Fe2MoO6 (space group P42/mnm)
functional: PBE+U
volume of the unit cell (18 atoms): 197.6 Å³

ordered In0.5Ga0.5N (space group R3m)
functional: PBE+D3(BJ)
volume of the unit cell (hexagonal axes): 166.2 Å³
number of atoms in the cell: 12
volume per atom: 13.85 Å³

Heusler HfRu2Sn (space group Fm-3m)
functional: r2SCAN
unit cell volume: 262.2 Å³
number of formula units Z: 4

Mg2AuAg (space group P4/mmm)
functional: PET-OMAD-S (machine-learned potential)
unit-cell volume (Z = 1): 69.61 Å³
volume per atom: 17.40 Å³

K4ZnP2 (space group R-3m)
functional: PET-OMat-S (machine-learned potential)
conventional cell volume (hexagonal axes, Z = 3): 733.9 Å³
volume per atom: 34.95 Å³

ordered W3Ga0.5Al0.5 (space group Pm-3)
functional: PBEsol
unit cell volume (8 atoms): 121.7 Å³

LaPdSb2 (space group P4/nmm)
functional: r²SCAN+rVV10
unit cell volume: 205.2 Å³
number of formula units Z: 2
volume per atom: 25.65 Å³

ordered Al0.5Ga0.5In3N3As (space group Cm)
functional: PBEsol
cell volume (32 atoms): 534.2 Å³

tungstenite (tungsten disulphide) (space group P63/mmc)
functional: optB88-vdW
unit cell volume: 110.6 Å³
number of formula units Z: 2
volume per atom: 18.44 Å³

CdIn2TeSSe2 (space group P1)
functional: PET-OMAD-S (machine-learned potential)
unit cell volume: 203.9 Å³
number of formula units Z: 1

RbKRhCl6 (space group P312)
functional: r²SCAN+rVV10
unit cell volume: 283.8 Å³
number of atoms in the cell: 9

Ba6Ru3O14 (space group P3)
functional: r2SCAN
unit cell volume: 412.8 Å³
number of atoms in the cell: 23
volume per atom: 17.95 Å³

Ta6AlSi (space group Pm-3)
functional: MACE-MPA-0 (machine-learned potential)
volume of the conventional unit cell: 133.8 Å³
number of formula units Z: 1

Ac5Pt2O12 (space group C2/m)
functional: r2SCAN
cell volume: 639.5 Å³
number of atoms in the cell: 38
volume per atom: 16.83 Å³

LiAgCl2 (space group P63mc)
functional: r²SCAN+rVV10
unit cell volume (Z = 2): 150.1 Å³
volume per atom: 18.76 Å³

La2Y2BiSb (space group Imma)
functional: HISS
cell volume (24 atoms): 764.6 Å³

Sr3SiO (space group Imma)
functional: r2SCAN
unit-cell volume (Z = 4): 511.8 Å³
volume per atom: 25.59 Å³

WNb2ReS8 (space group P-6m2)
functional: PBE+D3(BJ)
cell volume (12 atoms): 213.5 Å³

Pb2GeSiO8 (space group P3m1)
functional: MACE-MPA-0 (machine-learned potential)
remark: doubtful: it relaxed to a cell whose proportions differ from the given one's by over 8%
unit cell volume (12 atoms): 293.6 Å³
volume per atom: 24.47 Å³

Zr2Co2Cu (space group P4/mbm)
functional: PET-OMat-S (machine-learned potential)
unit-cell volume: 155.4 Å³
number of formula units Z: 2

Mo3VS8 (space group Imm2)
functional: rev-vdW-DF2
unit-cell volume (Z = 2): 421.4 Å³

Ag2Au6Al (space group Immm)
functional: PET-OMAD-S (machine-learned potential)
volume of the conventional unit cell: 299.5 Å³
number of atoms in the cell: 18
volume per atom: 16.64 Å³

GeSn6C (space group P3m1)
functional: BEEF-vdW
unit cell volume (Z = 1): 243.7 Å³

Ag3Br2I (space group I4/mmm)
functional: PBEsol
unit-cell volume: 290.9 Å³
number of formula units Z: 2

MgSiF6 (space group P312)
functional: r2SCAN
conventional cell volume: 81.84 Å³
number of atoms in the cell: 8

SrCrF6 (space group Fm-3m)
functional: r2SCAN
conventional cell volume: 606.0 Å³
number of formula units Z: 4
volume per atom: 18.94 Å³

Pd5ZnSe (space group P4/mmm)
functional: r2SCAN
cell volume (7 atoms): 109.5 Å³

AgAl (space group P21/m)
functional: MACE-MPA-0 (machine-learned potential)
unit-cell volume (Z = 4): 137.5 Å³

Ca25NiS24 (space group Immm)
functional: r2SCAN
volume of the conventional unit cell: 2305 Å³
number of formula units Z: 2
volume per atom: 23.05 Å³

Cu3MnSe2S2 (space group Cmm2)
functional: r2SCAN
conventional cell volume (16 atoms): 333.4 Å³
volume per atom: 20.84 Å³

RbV2S2O (space group P4/mmm)
functional: LDA
unit-cell volume: 102.8 Å³
number of atoms in the cell: 6
volume per atom: 17.13 Å³

Zr2PtNiGe2 (space group P-4m2)
functional: PBEsol
unit cell volume (Z = 1): 107.4 Å³